DFT results

LaPd4B (P6/mmm) by r²SCAN -> absorption cross section per particle volume (C_abs/V) for a small sphere immersed in water, 400 to 700 nm 15 μm²/μm³, absorption cross section per particle volume (C_abs/V) for a small sphere immersed in water, 700 to 1350 nm 5.2 μm²/μm³
TiRuRhIr (Pmmm) by r²SCAN -> absorption cross section per particle volume (C_abs/V) for a small sphere immersed in water, 400 to 700 nm 6.8 μm²/μm³, absorption cross section per particle volume (C_abs/V) for a small sphere immersed in water, 700 to 1350 nm 3.6 μm²/μm³
Ti4WAu3 (P4/mmm) by r²SCAN -> absorption cross section per particle volume (C_abs/V) for a small sphere immersed in water, 400 to 700 nm 16 μm²/μm³, absorption cross section per particle volume (C_abs/V) for a small sphere immersed in water, 700 to 1350 nm 6.2 μm²/μm³
CaMgRhIn3 (Pmma) by r²SCAN -> absorption cross section per particle volume (C_abs/V) for a small sphere immersed in water, 400 to 700 nm 13 μm²/μm³, absorption cross section per particle volume (C_abs/V) for a small sphere immersed in water, 700 to 1350 nm 4.6 μm²/μm³
CaIrIn4 (Cmcm) by r²SCAN -> absorption cross section per particle volume (C_abs/V) for a small sphere immersed in water, 400 to 700 nm 17 μm²/μm³, absorption cross section per particle volume (C_abs/V) for a small sphere immersed in water, 700 to 1350 nm 4.8 μm²/μm³
TaMo2Cr (F-43m) by r²SCAN -> absorption cross section per particle volume (C_abs/V) for a small sphere immersed in water, 400 to 700 nm 9.0 μm²/μm³, absorption cross section per particle volume (C_abs/V) for a small sphere immersed in water, 700 to 1350 nm 3.8 μm²/μm³
V2Mo (Fmmm) by r²SCAN -> absorption cross section per particle volume (C_abs/V) for a small sphere immersed in water, 400 to 700 nm 11 μm²/μm³, absorption cross section per particle volume (C_abs/V) for a small sphere immersed in water, 700 to 1350 nm 4.2 μm²/μm³
RbPTeSe3 (C2/m) by r2SCAN+rVV10 -> absorption cross section per particle volume (C_abs/V) for a small sphere immersed in water, 400 to 700 nm 7.4 μm²/μm³, absorption cross section per particle volume (C_abs/V) for a small sphere immersed in water, 700 to 1350 nm 10 μm²/μm³